First-principles data

formula & space group & theory & result \\
\hline
Cs2K2OCl2 & #139 & r2SCAN+rVV10 & mean Bader basin volume (Cs) 40.5 Å³; mean Bader basin volume (K) 20.2 Å³; mean Bader basin volume (O) 18.4 Å³; mean Bader basin volume (Cl) 38.9 Å³ \\
Bi2MgCrO6 & #2 & r2SCAN+U & mean Bader basin volume (Bi) 16.9 Å³; mean Bader basin volume (Mg) 4.5 Å³; mean Bader basin volume (Cr) 6.7 Å³; mean Bader basin volume (O) 12.1 Å³ \\